| Formula | Symmetry | Case | Method | Intragrain lattice thermal conductivity along a for a grain size of 100 nm [W/m-K] | Single-grain lattice thermal conductivity κl (b axis, 100 nm grain) [W/m-K] | c-axis lattice thermal conductivity of a single 100 nm grain [W/m-K] |
|---|---|---|---|---|---|---|
| Cl₄CrLi | Imma | temp. 300 K | r2SCAN+U | 4.3 | 1.0 | 1.1 |
| La₂MoO₈Si | P2₁/c | temp. 300 K | DFT (r2SCAN) | 1.4 | 1.4 | 1.7 |